Calculated properties

Within HSEsol, CaNi3B (P4mm) is found to have a calculated energy gap of 0.00 eV.

Within r²SCAN, Ni12Ge3Sb (P4/mmm) is found to have a bandwidth of hyperbolic dispersion of 0.00 eV and an average interband ε₂ between 800 and 2500 nm of 53.